First-principles data

Compound & Symmetry & System & Functional & Remark & Result \\
\hline
Cu2SiSe3 & Cmc21, orthorhombic & p-type carriers & HSE06 + SOC & - & 900 K Seebeck coefficient when doped to 1e+18 carriers per cubic centimeter 724 uV/K; 900 K Seebeck coefficient when doped to 1e+19 carriers per cubic centimeter 525 uV/K; 900 K Seebeck coefficient when doped to 1e+20 carriers per cubic centimeter 330 uV/K; 900 K Seebeck coefficient when doped to 1e+21 carriers per cubic centimeter 152 uV/K \\
HfTiS4 & C2/m & holes & HSE06 + SOC & - & 900 K Seebeck coefficient when doped to 1e+18 carriers per cubic centimeter 612 uV/K; 900 K Seebeck coefficient when doped to 1e+19 carriers per cubic centimeter 505 uV/K; 900 K Seebeck coefficient when doped to 1e+20 carriers per cubic centimeter 310 uV/K; 900 K Seebeck coefficient when doped to 1e+21 carriers per cubic centimeter 131 uV/K \\
CsCl-type ScIr & - & p-type carriers & HSE06 + SOC & - & 900 K Seebeck coefficient when doped to 1e+18 carriers per cubic centimeter 24 uV/K; 900 K Seebeck coefficient when doped to 1e+19 carriers per cubic centimeter 25 uV/K; 900 K Seebeck coefficient when doped to 1e+20 carriers per cubic centimeter 31 uV/K; 900 K Seebeck coefficient when doped to 1e+21 carriers per cubic centimeter 57 uV/K \\
AgPSe3F6 & C2/m & electrons & r2SCAN + SOC & - & 900 K Seebeck coefficient when doped to 1e+18 carriers per cubic centimeter -738 uV/K; 900 K Seebeck coefficient when doped to 1e+19 carriers per cubic centimeter -540 uV/K; 900 K Seebeck coefficient when doped to 1e+20 carriers per cubic centimeter -342 uV/K; 900 K Seebeck coefficient when doped to 1e+21 carriers per cubic centimeter -152 uV/K \\
SrCaGaGeN & P21/m, monoclinic & p-type carriers & HSE06 + SOC & - & 900 K Seebeck coefficient when doped to 1e+18 carriers per cubic centimeter 199 uV/K; 900 K Seebeck coefficient when doped to 1e+19 carriers per cubic centimeter 294 uV/K; 900 K Seebeck coefficient when doped to 1e+20 carriers per cubic centimeter 187 uV/K; 900 K Seebeck coefficient when doped to 1e+21 carriers per cubic centimeter 54 uV/K \\
Ba4MgSi2N6 & Fddd & holes & r2SCAN + SOC & - & 900 K Seebeck coefficient when doped to 1e+18 carriers per cubic centimeter 794 uV/K; 900 K Seebeck coefficient when doped to 1e+19 carriers per cubic centimeter 595 uV/K; 900 K Seebeck coefficient when doped to 1e+20 carriers per cubic centimeter 396 uV/K; 900 K Seebeck coefficient when doped to 1e+21 carriers per cubic centimeter 196 uV/K \\
K2UGeO6 & P42/m, tetragonal & electrons as charge carriers & HSE06 + SOC & The electrons are so heavy that they may hop rather than move in bands, which the calculation assumes & 900 K Seebeck coefficient when doped to 1e+18 carriers per cubic centimeter -869 uV/K; 900 K Seebeck coefficient when doped to 1e+19 carriers per cubic centimeter -670 uV/K; 900 K Seebeck coefficient when doped to 1e+20 carriers per cubic centimeter -472 uV/K; 900 K Seebeck coefficient when doped to 1e+21 carriers per cubic centimeter -276 uV/K \\
ordered Mg0.5Cd0.5Te0.5Se0.5 & I212121, orthorhombic & electrons as charge carriers & HSE06 + SOC & - & 900 K Seebeck coefficient when doped to 1e+18 carriers per cubic centimeter -417 uV/K; 900 K Seebeck coefficient when doped to 1e+19 carriers per cubic centimeter -226 uV/K; 900 K Seebeck coefficient when doped to 1e+20 carriers per cubic centimeter -82 uV/K \\
ordered CuGaSe1.5S0.5 & C2, monoclinic & electrons as charge carriers & HSE06 + SOC & - & 900 K Seebeck coefficient when doped to 1e+18 carriers per cubic centimeter -389 uV/K; 900 K Seebeck coefficient when doped to 1e+19 carriers per cubic centimeter -202 uV/K; 900 K Seebeck coefficient when doped to 1e+20 carriers per cubic centimeter -74 uV/K \\
La2ZnTiO6 (lanthanum zinc titanate) & P21/c, monoclinic & p-type carriers & r2SCAN + SOC & - & 900 K Seebeck coefficient when doped to 1e+18 carriers per cubic centimeter 819 uV/K; 900 K Seebeck coefficient when doped to 1e+19 carriers per cubic centimeter 620 uV/K; 900 K Seebeck coefficient when doped to 1e+20 carriers per cubic centimeter 423 uV/K; 900 K Seebeck coefficient when doped to 1e+21 carriers per cubic centimeter 233 uV/K \\
Cs2LiY(BH4)6 & Fm-3 & electrons & r2SCAN + SOC & - & 900 K Seebeck coefficient when doped to 1e+18 carriers per cubic centimeter -790 uV/K; 900 K Seebeck coefficient when doped to 1e+19 carriers per cubic centimeter -592 uV/K; 900 K Seebeck coefficient when doped to 1e+20 carriers per cubic centimeter -393 uV/K; 900 K Seebeck coefficient when doped to 1e+21 carriers per cubic centimeter -196 uV/K \\
ordered In0.25Ga0.75N & P3m1, trigonal & electrons as charge carriers & r2SCAN + SOC & - & 900 K Seebeck coefficient when doped to 1e+18 carriers per cubic centimeter -393 uV/K; 900 K Seebeck coefficient when doped to 1e+19 carriers per cubic centimeter -207 uV/K; 900 K Seebeck coefficient when doped to 1e+20 carriers per cubic centimeter -74 uV/K \\
AgAlTeS & Cc, monoclinic & electrons as charge carriers & r2SCAN + SOC & - & 900 K Seebeck coefficient when doped to 1e+18 carriers per cubic centimeter -429 uV/K; 900 K Seebeck coefficient when doped to 1e+19 carriers per cubic centimeter -239 uV/K; 900 K Seebeck coefficient when doped to 1e+20 carriers per cubic centimeter -105 uV/K \\
CaLu2O4 & Pnma & electrons & r2SCAN + SOC & - & 900 K Seebeck coefficient when doped to 1e+18 carriers per cubic centimeter -617 uV/K; 900 K Seebeck coefficient when doped to 1e+19 carriers per cubic centimeter -419 uV/K; 900 K Seebeck coefficient when doped to 1e+20 carriers per cubic centimeter -227 uV/K; 900 K Seebeck coefficient when doped to 1e+21 carriers per cubic centimeter -70 uV/K \\
Zn(IO3)2 (zinc iodate) & P21, monoclinic & electrons as charge carriers & HSE06 + SOC & - & 900 K Seebeck coefficient when doped to 1e+18 carriers per cubic centimeter -762 uV/K; 900 K Seebeck coefficient when doped to 1e+19 carriers per cubic centimeter -564 uV/K; 900 K Seebeck coefficient when doped to 1e+20 carriers per cubic centimeter -365 uV/K; 900 K Seebeck coefficient when doped to 1e+21 carriers per cubic centimeter -168 uV/K \\
TiFeRhAl & F-43m, cubic & electrons as charge carriers & r2SCAN + SOC & The undoped crystal's own electrons and holes change the coefficient by 10 μV/K or more up to 10¹⁸ per cm³ at 300 K, up to 10¹⁹ at 600 K and up to 10²⁰ at 900 K, and the second set's often at heavier doping and lower temperature too. Those values, of which some even have their sign reversed, hang on the gap, and on giving electrons and holes the same relaxation time. HSE06 gives these bands a gap of 1.28 eV & 900 K Seebeck coefficient when doped to 1e+18 carriers per cubic centimeter 51 uV/K; 900 K Seebeck coefficient when doped to 1e+19 carriers per cubic centimeter 21 uV/K; 900 K Seebeck coefficient when doped to 1e+20 carriers per cubic centimeter -222 uV/K; 900 K Seebeck coefficient when doped to 1e+21 carriers per cubic centimeter -209 uV/K \\
CaGe3S4 & Cmcm, orthorhombic & p-type carriers & r2SCAN + SOC & The undoped crystal's own electrons and holes change the coefficient by 10 μV/K or more up to 10¹⁸ per cm³ at 900 K, and the second set's often at heavier doping and lower temperature too. Those values hang on the gap, and on giving electrons and holes the same relaxation time. r2SCAN usually makes a gap too narrow. HSE06 gives these bands a gap of 1.10 eV & 900 K Seebeck coefficient when doped to 1e+18 carriers per cubic centimeter 404 uV/K; 900 K Seebeck coefficient when doped to 1e+19 carriers per cubic centimeter 268 uV/K; 900 K Seebeck coefficient when doped to 1e+20 carriers per cubic centimeter 122 uV/K \\
LaAlTe2 & Pm, monoclinic & p-type carriers & HSE06 + SOC & - & 900 K Seebeck coefficient when doped to 1e+18 carriers per cubic centimeter 246 uV/K; 900 K Seebeck coefficient when doped to 1e+19 carriers per cubic centimeter 306 uV/K; 900 K Seebeck coefficient when doped to 1e+20 carriers per cubic centimeter 161 uV/K \\
Ge2SiO6 & C2/c, monoclinic & electrons as charge carriers & HSE06 + SOC & - & 900 K Seebeck coefficient when doped to 1e+18 carriers per cubic centimeter -545 uV/K; 900 K Seebeck coefficient when doped to 1e+19 carriers per cubic centimeter -349 uV/K; 900 K Seebeck coefficient when doped to 1e+20 carriers per cubic centimeter -165 uV/K \\
Ga2Se5 & C2/m, monoclinic & p-type carriers & HSE06 + SOC & - & 900 K Seebeck coefficient when doped to 1e+18 carriers per cubic centimeter 701 uV/K; 900 K Seebeck coefficient when doped to 1e+19 carriers per cubic centimeter 503 uV/K; 900 K Seebeck coefficient when doped to 1e+20 carriers per cubic centimeter 308 uV/K; 900 K Seebeck coefficient when doped to 1e+21 carriers per cubic centimeter 132 uV/K \\
Sr6ScAl(BO3)6 & R-3 & holes & r2SCAN + SOC & The holes are so heavy that they may hop rather than move in bands, which the calculation assumes & 900 K Seebeck coefficient when doped to 1e+18 carriers per cubic centimeter 868 uV/K; 900 K Seebeck coefficient when doped to 1e+19 carriers per cubic centimeter 670 uV/K; 900 K Seebeck coefficient when doped to 1e+20 carriers per cubic centimeter 472 uV/K; 900 K Seebeck coefficient when doped to 1e+21 carriers per cubic centimeter 272 uV/K \\
Ba4OBr6 & P63mc, hexagonal & p-type carriers & r2SCAN + SOC & The holes are so heavy that they may hop rather than move in bands, which the calculation assumes & 900 K Seebeck coefficient when doped to 1e+18 carriers per cubic centimeter 809 uV/K; 900 K Seebeck coefficient when doped to 1e+19 carriers per cubic centimeter 610 uV/K; 900 K Seebeck coefficient when doped to 1e+20 carriers per cubic centimeter 412 uV/K; 900 K Seebeck coefficient when doped to 1e+21 carriers per cubic centimeter 210 uV/K \\
Cs2Al2Si3O10 & Fdd2, orthorhombic & p-type carriers & r2SCAN + SOC & - & 900 K Seebeck coefficient when doped to 1e+18 carriers per cubic centimeter 791 uV/K; 900 K Seebeck coefficient when doped to 1e+19 carriers per cubic centimeter 593 uV/K; 900 K Seebeck coefficient when doped to 1e+20 carriers per cubic centimeter 395 uV/K; 900 K Seebeck coefficient when doped to 1e+21 carriers per cubic centimeter 197 uV/K \\
ZnSiO3 (zinc metasilicate) & Ibam, orthorhombic & electrons as charge carriers & HSE06 + SOC & - & 900 K Seebeck coefficient when doped to 1e+18 carriers per cubic centimeter -533 uV/K; 900 K Seebeck coefficient when doped to 1e+19 carriers per cubic centimeter -336 uV/K; 900 K Seebeck coefficient when doped to 1e+20 carriers per cubic centimeter -154 uV/K \\